Simulation summary

According to DFT-r2SCAN, rhombohedral Mn<sub>2</sub>Ni<sub>3</sub>Ge in R-3m has a CIELAB lightness L* of 80, an a* value of -1, a CIE b* of 3 and a C* (CIELAB color) of 3. At the r2SCAN+rVV10 with HSE06 band edges level, the point defect Cl<sub>S</sub> in monoclinic GeS in P2<sub>1</sub>/m (remark: The perfect crystal gains by a distortion that a defect or a carrier set off in another calculation, so it is probably unstable at 0 K, and these numbers are for the undistorted form) shows a (0/+) charge transition level above the VBM of 0.46 eV and a (0/+) charge transition level below the CBM of 0.01 eV.